Computed values

HSEsol predicts that the (1 0 0) facet of YbCuAs₂ in #129 (slab thickness = 9.7 Å) has a theoretical band gap of 0.00 eV.
r2SCAN+rVV10 gives Sr2CaMgSe4 in P2/m an electrons per atom (filled shells, Se 4p) of 5.4 and a band centre from the valence band top (filled shells, Se 4p) of -1.51 eV.
r2SCAN gives BaFe₂H₆ in #191 a colour CIELAB (L*) of 56, a colour CIELAB (a*) of -2, a colour CIELAB (b*) of 4 and a colour CIELAB (C*) of 5.
r2SCAN+U+rVV10 gives Rb₂MoIBr₅ in #107 a net magnetic moment of 0.00 μB/atom.